Calculated properties

compound; space group; theory; result
HfNb₅C₆; C2/m; r²SCAN; "interband imaginary permittivity ε″ at 0.5 eV 64; interband imaginary permittivity ε″ at 0.75 eV 24; interband imaginary permittivity ε″ at 1 eV 13; interband imaginary permittivity ε″ at 1.25 eV 11; interband imaginary permittivity ε″ at 1.5 eV 9.6; interband imaginary permittivity ε″ at 2 eV 8.8"
Ag₂HfTe₃; C2/m; r2SCAN+rVV10; "zz component of the Hf electric-field-gradient tensor in its principal axis system -12.8 ×10²¹ V/m²; asymmetry parameter η of the Hf EFG tensor 0.24; modulus of the hafnium nuclear quadrupole coupling e²Qq/h 1040 MHz; Hf NQR frequency ν_NQR (highest line) 222 MHz"
Y₄ZrN₅; I4/m; r²SCAN; "Bader volume averaged over Y sites 12.9 Å^3; Bader volume averaged over Zr sites 11.9 Å^3; Bader volume averaged over N sites 15.3 Å^3"
ordered Ag₂Te₀.₅Se₀.₅; Amm2; HSE06; calculated Eg (with SOC) 0.00 eV